FeRu2Ir3 (P2_1/m, No. 11) | DFT (r2SCAN) | E_f -0.02 eV atom⁻¹
Ba2ScBiO6 (R-3), -1% biaxial strain in the (0001) plane | SevenNet-0 (machine-learned potential) (remark: doubtful) | ΔE vs. the undeformed cell 2.173 meV atom⁻¹ | half-trace of the in-plane stress tensor (compression negative) -2.306 GPa
P63mc GaN(11-20) on Ibam Na3AgO2(001) | r2SCAN+rVV10 with HSE06 band edges | E_v(GaN) - E_v(Na3AgO2) -0.39 eV | E_c(GaN) - E_c(Na3AgO2) 0.51 eV
SrRuAgP (P4/nmm) | DFT (r2SCAN) | Re(ε) at 633 nm -2.8 | ε_2 at 633 nm 13
Ti2Ni9Pt (P4/mmm, No. 123) | DFT (r2SCAN) | bulk modulus 216 GPa
SrCaCuGeSi2 (Fmmm) | DFT (r2SCAN) | imaginary part of the interband dielectric function at 3 eV 13 | imaginary part of the interband dielectric function at 5 eV 7.0
Al2WO6 (P4_2/mnm, No. 136) | hybrid DFT (HSE06) | computed band gap E_g 3.05 eV
Fr2EuAgF6 (Fm-3m, No. 225) | DFT (r2SCAN) | convex hull distance ΔE_hull 0.0 meV atom⁻¹ | ρ_calc 6.66 g/cm3 | formation energy E_f calculated with spin–orbit coupling (SOC) -2.987 eV atom⁻¹
Y2ZrPd3Al3 (Amm2, No. 38) | DFT (r2SCAN) | imaginary part of the interband dielectric function at 0.5 eV 35 | imaginary part of the interband dielectric function at 0.75 eV 23 | imaginary part of the interband dielectric function at 1 eV 26 | imaginary part of the interband dielectric function at 1.25 eV 28 | imaginary part of the interband dielectric function at 1.5 eV 23 | imaginary part of the interband dielectric function at 2 eV 21
K2PtCl4 (P4/mmm, No. 123), valence-band holes | r2SCAN+SOC | 900 K Seebeck coefficient when doped to 1e+18 carriers per cubic centimeter 795 uV/K | 900 K Seebeck coefficient when doped to 1e+19 carriers per cubic centimeter 597 uV/K | 900 K Seebeck coefficient when doped to 1e+20 carriers per cubic centimeter 398 uV/K | 900 K Seebeck coefficient when doped to 1e+21 carriers per cubic centimeter 196 uV/K
Sr2AgOsO6 (P-1, No. 2) | hybrid DFT (HSE06) | computed lowest direct bandgap 0.18 eV
Sr2Ag(PO4)2 (C2/m, No. 12) | DFT (r2SCAN) | mean Ag Bader volume 19.8 Å^3 | mean Sr Bader volume 17.3 Å^3 | mean P Bader volume 2.8 Å^3 | mean O Bader volume 15.9 Å^3